First-principles data

formula	space group	system	theory	remark	result
Hf2Si2TeSe	P4mm	-	sX-LDA	-	calculated energy band gap 0.00 eV
Rb2CdO2	Pbcn	hole-type charge carriers	r2SCAN + spin-orbit coupling	The holes are so heavy that they may hop rather than move in bands, which the calculation assumes	Seebeck coefficient S at T = 600 K and doping concentration 1e+18 cm⁻³ 833 uV/K; Seebeck coefficient S at T = 600 K and doping concentration 1e+19 cm⁻³ 634 uV/K; Seebeck coefficient S at T = 600 K and doping concentration 1e+20 cm⁻³ 436 uV/K; Seebeck coefficient S at T = 600 K and doping concentration 1e+21 cm⁻³ 239 uV/K
CdBeS2	Pmc21	-	r²SCAN	signs depend on the cell's orientation	r33^ion -0.22 pm/V; r23^ion 0.51 pm/V; r42^ion 0.11 pm/V; r51^ion 0.41 pm/V; r13^ion -0.08 pm/V
Dy3InC	Pm-3m	hole-type charge carriers	HSE06	-	maximum power factor divided by relaxation time at 300 K 9.5 ×10¹⁰ W/(m K² s); maximum power factor divided by relaxation time at 600 K 27 ×10¹⁰ W/(m K² s); maximum power factor divided by relaxation time at 900 K 39 ×10¹⁰ W/(m K² s)
Th7Ir3	P63mc	-	r²SCAN	-	mean Th Bader volume 27.3 Å³; mean Ir Bader volume 28.7 Å³
ordered Mg0.5Hg0.5Te	I-42d	-	r2SCAN+rVV10	-	modulus of elasticity in shear 13 GPa; tensile modulus 35 GPa
Ba2ZrPbO6	P4/mmm	-	MACE-MPA-0 (machine-learned potential)	-	incompressibility 119 GPa
NbO2	C2/m	-	r²SCAN	-	C11 331 GPa; C12 159 GPa; C13 111 GPa; C22 308 GPa; C23 103 GPa; C33 269 GPa
MgHf2O5	Cmcm	-	r²SCAN	-	me* (DOS) 0.64 m₀; Nc at 300 K 1.3e+19 cm^-3; CB1–CB2 separation 0.17 eV; effective mass of holes 1.3 m₀; effective hole mass for density of states calculations 3.1 m₀; valence-band effective DOS at 300 K 1.3e+20 cm^-3
RbMg4Sb2As	P4/mmm	-	r2SCAN+rVV10	-	mean atomic volume 28.8 Å^3/atom
crystalline TiWN2 on amorphous HfSiO4	-	-	r2SCAN with HSE06 band edges	a learned potential made the glass; doubtful	p-SBH 5.057 eV
KRb3Ag4Se4	I4mm	-	r2SCANh	-	calculated minimum vertical band gap 1.498 eV
LiGdOS	P4/nmm	-	r²SCAN	-	mean Li Bader volume 3.3 Å³; mean Gd Bader volume 15.7 Å³; mean O Bader volume 12.3 Å³; mean S Bader volume 32.8 Å³
LaNi2Si2	I4/mmm	-	r²SCAN	-	modulus of elasticity in shear 64 GPa; tensile modulus 163 GPa
Cu4OI2	P-42m	-	r2SCAN+rVV10	-	magnetic moment per atom 0.00 Bohr magnetons per atom
Zr2AuP	R-3m	-	r²SCAN	metallic, and in good metals electrons carry most of the heat	B/G ratio 2.44; vl 4.87 km/s; transverse speed of sound 2.51 km/s; Debye velocity 2.81 km/s; Debye temperature (ΘD) 308 K; minimum lattice thermal conductivity κ_min 0.74 W/(m·K)
Li3NbO4	Pmn21	-	HISS	-	calculated energy band gap 7.96 eV
CuAlSnSe4	I-4	Cu on Sn's site	r2SCAN+rVV10 with HSE06 band edges	-	number of unpaired electrons (q = 0) 3; number of unpaired electrons (q = -1) 2; number of unpaired electrons (q = -2) 1
Cu4Zr7S16	R3m	-	r²SCAN	-	average electron effective mass 0.41 m₀
Rb2CePuSe4	P2/m	-	r2SCAN+rVV10	-	magnetic moment per atom 0.75 Bohr magnetons per atom
Ba3GaN3	P63/m	-	r²SCAN	-	average phonon frequency of the Ba atoms 93 1/cm; average phonon frequency of the Ga atoms 207 1/cm; average phonon frequency of the N atoms 353 1/cm
Pd2ZnSi	P21	-	r²SCAN	-	modulus of elasticity in shear 55 GPa; tensile modulus 147 GPa
NaFe4In2SbO12	P21/c	-	r2SCAN+U	-	mean atomic volume 11.7 Å^3/atom
Mg3Cu4	I4/mmm	-	r²SCAN	-	plasma energy 7.45 eV; Fermi velocity vF (rms) 10.2 ×10⁵ m/s; ρλ 9.38 ×10⁻¹⁶ Ω m²; ωp,min 7.44 eV; maximum Drude plasma frequency 7.46 eV; ρλ product along the best axis 9.03 ×10⁻¹⁶ Ω m²